Calculated properties

r2SCAN run on Ce₆Mg₂₃Si [No. 225] finished: ε2^inter(0.5 eV) = 91, ε2^inter(0.75 eV) = 79, ε2^inter(1 eV) = 49, ε2^inter(1.25 eV) = 36, ε2^inter(1.5 eV) = 29, ε2^inter(2 eV) = 17
r2SCAN run on Ga₅Al₂SbAs₆ [No. 160], +2% uniaxial strain along [11-20] finished: lowest zone-center optical phonon frequency (negative if imaginary) = 33.37 cm^-1
r²SCAN+rVV10 run on TaAs(001)/Ni₃C(101̄4) stack finished: closest atomic contact across the interface = 2.17 Å
SevenNet-0+D3(BJ) (machine-learned potential) run on ScInGaAlS₆ [No. 146] (remark: without LO-TO splitting) finished: highest-frequency Γ mode without LO–TO splitting = 357 cm^-1
r2SCAN run on Hf₃NiCu₂ [No. 65] finished: mean atomic volume = 16.4 Å^3/atom
r²SCAN+rVV10 and r²SCAN run on Cu₂InAlTe₄ [No. 82] finished: maximum squared thickness-shear coupling factor = 0.0 %, maximum effective transverse piezoelectric stress constant of a clamped thin film = 0.05 C/m², largest energy harvesting figure of merit e31,f²/ε = 0 GPa
HSE06 run on sinoite (disilicon dinitride oxide), Hᵢ finished: metastable ε(+/0) − Ev = 4.41 eV, metastable Ec − ε(+/0) = 2.19 eV, metastable ε(0/-) − Ev = 3.23 eV, metastable Ec − ε(0/-) = 3.38 eV
r²SCAN+rVV10 run on a-(In₂O₃)₀.₇₂₆(Ga₂O₃)₀.₁₆(SnO₂)₀.₁₁₃ (remark: a learned potential made the glass; this method failed its lab check; its conductivities tend to be low) finished: Allen-Feldman thermal conductivity at 600 K = 0.916 W/(m K)
r2SCAN run on AgPdAuF₆ [No. 102] finished: calculated minimum direct band gap = 0.62 eV, calculated band gap including spin-orbit coupling = 0.46 eV
r2SCAN run on hcp titanium, boron diffusing interstitially finished: (0 0 1) in-plane migration barrier = 1.26 eV, upper-bound estimate of the three-dimensional migration energy barrier = 1.34 eV
r²SCAN+rVV10 run on Ca₃AsCl₃ [No. 221] finished: average on-site force constant of Ca = 82 N/m, average on-site force constant of As = 128 N/m, average on-site force constant of Cl = 44 N/m
r²SCAN+rVV10 run on W₀.₀₄₈Pt₀.₉₅₂Se₂ [No. 164], statistically disordered mixed crystal finished: alloy mixing energy E_mix = 20.2 meV per atom, symmetric Margules parameter W = 1.339 eV per shared site, theoretical density = 9.13 g/cm3, relative excess volume V^E/V_Vegard = 1.0 %